Formula	Space group	Case	Method	Result
huntite-type YSc$_3$(BO$_3$)$_4$	-	-	r2SCAN meta-GGA	modulus of rigidity 54.0 GPa; Young's modulus (Y) 146 GPa; Poisson coefficient 0.35; density 3.53 g cm⁻³; inverse volume compressibility 159 GPa; Ranganathan–Ostoja-Starzewski anisotropy index 2.6
MgTa$_2$Ni$_9$	P4/mmm	-	r2SCAN meta-GGA	modulus of rigidity 105 GPa; Young's modulus (Y) 268 GPa
Ca$_2$SnSe$_3$	C2/m	-	r2SCAN meta-GGA	modulus of rigidity 32 GPa; Young's modulus (Y) 79 GPa
Bi$_2$MnGaO$_6$	P1	-	r²SCAN+U	modulus of rigidity 50.4 GPa; Young's modulus (Y) 130 GPa; Poisson coefficient 0.29; density 8.54 g cm⁻³; inverse volume compressibility 94.1 GPa; Ranganathan–Ostoja-Starzewski anisotropy index 1.7
V$_2$O$_5$	P2$_1$/m	nonmagnetic calculation	r²SCAN+U+rVV10	modulus of rigidity 34.5 GPa; Young's modulus (Y) 86.5 GPa
MnPS$_4$	C2/m	-	r²SCAN+rVV10	modulus of rigidity 33.3 GPa; Young's modulus (Y) 79.9 GPa; Poisson coefficient 0.20; density 3.31 g cm⁻³; inverse volume compressibility 29.4 GPa; Ranganathan–Ostoja-Starzewski anisotropy index 7.9
Sc$_3$RuN	Pm-3m	-	r2SCAN meta-GGA	modulus of rigidity 59 GPa; Young's modulus (Y) 155 GPa
Cs$_2$AgHgCl$_6$	I4/mmm	-	r²SCAN+rVV10	modulus of rigidity 12.5 GPa; Young's modulus (Y) 31.5 GPa; Poisson coefficient 0.26; density 4.51 g cm⁻³; inverse volume compressibility 21.9 GPa; Ranganathan–Ostoja-Starzewski anisotropy index 0.48
Ba$_3$Cu$_4$Si$_4$	C2/m	-	r2SCAN meta-GGA	modulus of rigidity 23.8 GPa; Young's modulus (Y) 60.0 GPa; Poisson coefficient 0.26; density 5.27 g cm⁻³; inverse volume compressibility 29.7 GPa; Ranganathan–Ostoja-Starzewski anisotropy index 4.1
LaRuAl$_4$	Pmma	-	r2SCAN meta-GGA	modulus of rigidity 57.2 GPa; Young's modulus (Y) 141 GPa; Poisson coefficient 0.24; density 5.00 g cm⁻³; inverse volume compressibility 87.7 GPa; Ranganathan–Ostoja-Starzewski anisotropy index 0.37
Cr$_2$C	P-3m1	-	r2SCAN meta-GGA	modulus of rigidity 133 GPa; Young's modulus (Y) 307 GPa; Poisson coefficient 0.15; density 6.35 g cm⁻³; inverse volume compressibility 147 GPa; Ranganathan–Ostoja-Starzewski anisotropy index 0.48
Zr$_4$Sb$_3$	I-43d	-	r2SCAN meta-GGA	modulus of rigidity 59.6 GPa; Young's modulus (Y) 152 GPa; Poisson coefficient 0.27; density 7.52 g cm⁻³; inverse volume compressibility 111 GPa; Ranganathan–Ostoja-Starzewski anisotropy index 0.43
Ca2RuO4	I4/mmm	-	r2SCAN meta-GGA	modulus of rigidity 77.4 GPa; Young's modulus (Y) 200 GPa; Poisson coefficient 0.29; density 4.62 g cm⁻³; inverse volume compressibility 161 GPa; Ranganathan–Ostoja-Starzewski anisotropy index 1.0
Mg$_2$Ir$_2$Si	Immm	-	GGA-PBEsol	modulus of rigidity 59 GPa; Young's modulus (Y) 154 GPa
Cs2Mg3SiAs4	C222	-	r²SCAN+rVV10	modulus of rigidity 20.1 GPa; Young's modulus (Y) 48.9 GPa; Poisson coefficient 0.21; density 3.96 g cm⁻³; inverse volume compressibility 27.2 GPa; Ranganathan–Ostoja-Starzewski anisotropy index 0.58
Pt2Ge3	Pnma	-	r2SCAN meta-GGA	modulus of rigidity 64.2 GPa; Young's modulus (Y) 166 GPa; Poisson coefficient 0.29; density 11.5 g cm⁻³; inverse volume compressibility 130 GPa; Ranganathan–Ostoja-Starzewski anisotropy index 0.84